At the r2SCAN with HSE06 band edges level, Yb_Mg in orthorhombic MgSiN₂ shows a N_unpaired (q = +1) of 1 and a N_unpaired (q = 0) of 0.00.

According to r2SCAN+rVV10 with HSE06 band edges, F on O's site in C7H14N2O4 (P-1) (site 2i at 0.37 0.53 0.31) has a N_unpaired (q = +1) of 0.00, a N_unpaired (q = 0) of 1 and a N_unpaired (q = -1) of 0.00.